Calculated properties

Sn$_{4}$SSe$_{6}$Te (P3m1) by r2SCAN+D3(BJ) -> volume of the unit cell 319.2 Å³, number of atoms in the cell 12, volume per atom 26.60 Å³
CdZn3O4 (R3m) by vdW-DF3-opt2 -> volume of the unit cell (hexagonal axes) 312.2 Å³, number of formula units Z 3, volume per atom 13.01 Å³
PbMgSnTe$_{3}$ (P3m1) by GGA-PBEsol -> volume of the unit cell 181.4 Å³, number of atoms in the cell 6, volume per atom 30.23 Å³
RhBr$_{2}$Cl (Fddd) by r2SCAN+rVV10 -> volume of the unit cell (64 atoms) 1572 Å³, volume per atom 24.57 Å³
Mn4Pt2Cu2N (P4/mmm) by r²SCAN -> volume of the unit cell 115.9 Å³, number of atoms in the cell 9
Zr$_{2}$FeRh (P4/mmm) by AM05 -> volume of the unit cell (4 atoms) 65.18 Å³
Cu4In4Se5S3 (Imm2) by optPBE-vdW -> volume of the unit cell 782.2 Å³, number of formula units Z 2
BaZrO$_{3}$ (barium zirconate) (R-3c) by MS-PBEl -> volume of the unit cell (hexagonal axes) 452.6 Å³, number of atoms in the cell 30, volume per atom 15.09 Å³
Au$_{6}$Cu$_{7}$ (R-3m) by EAM (force field) -> volume of the unit cell (hexagonal axes) 537.4 Å³, number of formula units Z 3
Rh$_{2}$Bi (Fm-3m) by r²SCAN -> volume of the unit cell (Z = 4) 233.3 Å³
TiS$_{3}$ (titanium trisulfide) (P2$_{1}$/m) by PBE0 -> volume of the unit cell (8 atoms) 160.4 Å³, volume per atom 20.05 Å³
NaGe$_{2}$N$_{3}$ (Cmc2$_{1}$) by r²SCAN -> volume of the unit cell (Z = 4) 295.2 Å³
La$_{6}$In$_{2}$AlGe (F222) by GGA-PBEsol -> volume of the unit cell 1161 Å³, number of formula units Z 4, volume per atom 29.02 Å³
Co$_{4}$GeSi$_{3}$ (R3) by revTPSS -> volume of the unit cell (hexagonal axes) 260.6 Å³, number of formula units Z 3, volume per atom 10.86 Å³
Ba$_{3}$As (R-3m) by PET-OMat-S (machine-learned potential) -> volume of the unit cell (hexagonal axes) 690.4 Å³, number of atoms in the cell 12, volume per atom 57.53 Å³
Co4AlIn2Ge (Pmmm) by GGA-PBEsol -> volume of the unit cell (8 atoms) 105.4 Å³
GaAl5N5P (R3) by GGA-PBEsol -> volume of the unit cell (hexagonal axes, Z = 3) 430.3 Å³
Sb$_{5}$Ga$_{3}$As$_{8}$ (Pmm2) by GGA-PBEsol -> volume of the unit cell 433.0 Å³, number of formula units Z 1
Ti3Mo3Al2C4 (P3m1) by GGA-PBEsol -> volume of the unit cell (Z = 1) 145.7 Å³
Mg$_{4}$Mn$_{2}$GeO$_{8}$ (I4/mmm) by r²SCAN -> volume of the unit cell 311.1 Å³, number of atoms in the cell 30
SrSc2O4 (Cmcm) by r²SCAN -> volume of the unit cell 352.0 Å³, number of atoms in the cell 28
GeSb4S7 (P-3m1) by HSE06+D3 -> volume of the unit cell (Z = 1) 267.8 Å³
NaAsF$_{6}$ (sodium hexafluoroarsenate) (R-3) by WC -> volume of the unit cell (hexagonal axes, 24 atoms) 313.4 Å³
Ta$_{3}$NbC$_{2}$ (P3m1) by GGA-PBEsol -> volume of the unit cell (6 atoms) 81.98 Å³, volume per atom 13.66 Å³
C12H11ClN4O2 (P-1) by r2SCAN+rVV10 -> volume of the unit cell (Z = 2) 595.8 Å³
MgCu2In2S5 (Cm) by PET-OMat-S (machine-learned potential) -> volume of the unit cell (Z = 2) 440.1 Å³, volume per atom 22.00 Å³
CsHgSbTe$_{3}$ (Cmc2$_{1}$) by r2SCAN+rVV10 -> volume of the unit cell 877.7 Å³, number of formula units Z 4
Na$_{2}$SnGeO$_{4}$ (Pmn2$_{1}$) by r²SCAN -> volume of the unit cell 233.4 Å³, number of atoms in the cell 16
CdAlS2Cl (P2/m) by PET-MAD-S 1.6 (machine-learned potential) -> volume of the unit cell (Z = 1) 113.7 Å³
wurtzite gallium nitride (P6$_{3}$mc) by SCAN -> volume of the unit cell (Z = 2) 45.59 Å³
PbHg$_{4}$SSe$_{4}$ (R3m) by GGA-PBEsol -> volume of the unit cell (hexagonal axes) 700.7 Å³, number of atoms in the cell 30, volume per atom 23.36 Å³
La$_{4}$Ir$_{3}$Ge (Pmm2) by r²SCAN -> volume of the unit cell 198.2 Å³, number of formula units Z 1